Computed values

IrSiSe (P21/c); PET-MAD-S 1.6 (machine-learned potential); unit cell volume 208.4 Å³; number of atoms in the cell 12; volume per atom 17.36 Å³
alpha-quartz-type GaAsO₄; r²SCAN+rVV10; volume of the conventional unit cell (18 atoms) 239.6 Å³
zinc-blende InBi; PET-OMat-S (machine-learned potential); unit-cell volume (Z = 4) 323.3 Å³
orthopyroxene ZnSiO₃; DFT-r2SCAN; conventional cell volume (Z = 16) 886.4 Å³
YRu₃Si₂ (P6/mmm); DFT-PBEsol; unit cell volume (Z = 1) 94.31 Å³
CdHg4Se5 (I-4); PET-OMAD-S (machine-learned potential); volume of the unit cell 573.6 Å³; number of formula units Z 2
Ca3ZnO4 (Imm2); DFT-r2SCAN; conventional cell volume (Z = 2) 243.6 Å³
zircon-type LuAsO₄; DFT-HSE06; cell volume (Z = 4) 304.1 Å³
cubic BaF₂ (Fm-3m); r²SCAN+rVV10; unit cell volume 234.1 Å³; number of atoms in the cell 12
CaSnZnO₃ (P4mm); rev-vdW-DF2; unit cell volume 187.3 Å³; number of formula units Z 2; volume per atom 15.61 Å³
V₃Sb₂ (Pna2₁); r²SCAN+rVV10; volume of the conventional unit cell (20 atoms) 365.0 Å³
orthorhombic ZnAs; r²SCAN+rVV10; unit cell volume (Z = 8) 306.4 Å³
ordered ScAl₀.₅In₀.₅Se₃ (Cm); rev-vdW-DF2; unit cell volume 492.0 Å³; number of atoms in the cell 20
Sn (Imma); PBE+SOC; unit cell volume 113.5 Å³; number of atoms in the cell 4
Ca₂TaO₄ (I4/mmm); MACE-MPA-0 (machine-learned potential); unit cell volume (Z = 2) 193.8 Å³
Zr₂B (R-3m); DFT-r2SCAN; unit cell volume (hexagonal axes) 169.2 Å³; number of atoms in the cell 9; volume per atom 18.80 Å³
GaB₃As₄ (P-43m); GFN1-xTB (tight binding); unit-cell volume 125.4 Å³; number of formula units Z 1; volume per atom 15.67 Å³
UVSe₃ (Pnma); DFT-r2SCAN; unit cell volume (20 atoms) 452.6 Å³
AuBiS₂ (R-3m); PET-OMat-S (machine-learned potential); unit cell volume (hexagonal axes) 265.1 Å³; number of atoms in the cell 12; volume per atom 22.09 Å³
NbMoSi3C5 (P3m1); DFT-PBEsol; volume of the unit cell (Z = 1) 114.5 Å³
GeSi₁₃ (R3); GFN1-xTB (tight binding); unit cell volume (hexagonal axes) 930.5 Å³; number of atoms in the cell 42; volume per atom 22.16 Å³
HfPt₂SSe₅ (P3m1); vdW-DF3-opt1; unit cell volume (9 atoms) 193.0 Å³; volume per atom 21.45 Å³
TlCuO₂ (P6₃/mmc); MACE-MPA-0 (machine-learned potential); conventional cell volume 128.0 Å³; number of atoms in the cell 8
C15H11NO3S (P-1); r²SCAN+rVV10; unit-cell volume 639.8 Å³; number of atoms in the cell 62